Compound & Symmetry & Theory & Result \\
\hline
WRh2Al & P4/mmm & r²SCAN+rVV10+SOC & cell volume 55.15 Å³; number of formula units Z 1 \\
LaGeAl3 & I4mm & LDA & unit cell volume 197.5 Å³; number of atoms in the cell 10; volume per atom 19.75 Å³ \\
InP (indium monophosphide) & Cmc2_1, No. 36 & LDA & unit-cell volume (8 atoms) 197.3 Å³ \\
AsLa2Sn & Cmcm, No. 63 & r²SCAN+rVV10 & unit cell volume 493.1 Å³; number of formula units Z 4; volume per atom 30.82 Å³ \\
Sr2CdTeO6 & C2/m & GGA-PBEsol & unit cell volume 272.6 Å³; number of formula units Z 2; volume per atom 13.63 Å³ \\
BaBiS2Br & I4mm & PBE+D3(BJ) & unit cell volume 319.7 Å³; number of atoms in the cell 10 \\
Sr2PbO4 (strontium orthoplumbate) & Pbam, No. 55 & r²SCAN & volume of the conventional unit cell 219.5 Å³; number of atoms in the cell 14; volume per atom 15.68 Å³ \\
C2DyRu4ScSi2 & Amm2, No. 38 & r²SCAN & volume of the conventional unit cell 290.2 Å³; number of formula units Z 2 \\
BiLi2O6Sb & R3, No. 146 & GGA-PBE & unit cell volume (hexagonal axes, Z = 3) 373.9 Å³ \\
AgO5Se2 & Pbcn, No. 60 & r²SCAN & unit cell volume (32 atoms) 487.4 Å³; volume per atom 15.23 Å³ \\
BiLi4O12TaV2 & R3, No. 146 & MACE-MPA-0 (machine-learned potential) & conventional cell volume (hexagonal axes, Z = 3) 635.6 Å³ \\
Cd2SSeTeZn & Cc, No. 9 & HISS & unit cell volume 649.5 Å³; number of atoms in the cell 24; volume per atom 27.06 Å³ \\